Simulation summary

formula & symmetry & case & method & remark & result \\
\hline
Te4V3 & C2/m & - & r²SCAN & - & resistivity × MFP, worst axis 60.7 ×10⁻¹⁶ Ω m²; current spin polarisation P 84 % \\
Se3SnTeZn3 & R3m & - & LDA & - & formation energy per atom -0.42 eV atom⁻¹ \\
BiCa2InS5 & Cmc21 & at 6 GPa & GGA-PBEsol & - & directional harmonic mean hole mass ⟨1/mh*⟩⁻¹ 0.698 m_e \\
ordered Cd0.25Zn0.75Se0.5Te0.5 & R3m & - & LDA & doubtful: it includes the strain energy of another functional's geometry & formation energy per atom -0.37 eV atom⁻¹ \\